DFT results

At the PBEsol on HSE06 bands + SOC level, Mg2Si [Fm-3m] (-2.4% biaxial strain in the (001) plane) shows an orientation-averaged electron mobility at 300 K of 643.5 cm2/V·s, a μ_n (∥ strain plane, avg., 300 K) of 583.0 cm2/V·s, a μ_n (300 K, normal to strain plane) of 764.5 cm2/V·s, a Tr(μ_h)/3 at T = 300 K of 243.5 cm2/V·s, a μ_h (strain-plane average, 300 K) of 256.4 cm2/V·s and a μ_p normal to the strained plane at 300 K of 217.8 cm2/V·s. In experiments on unstrained Mg2Si (Fm-3m), the electron mobility is 400 cm²/(V s) (298 K). In experiments on unstrained Mg2Si (antifluorite, Fm-3m), the hole mobility is 70 cm²/(V s) (298 K).